crystal, symmetry, method, result
CdSb2Se, "P63mc, #186", r2SCAN+rVV10, cell volume per atom 31.0 Å³/atom
Zr6FeAl2, P-62m, DFT (PBEsol), calculated band gap E_g 0.00 eV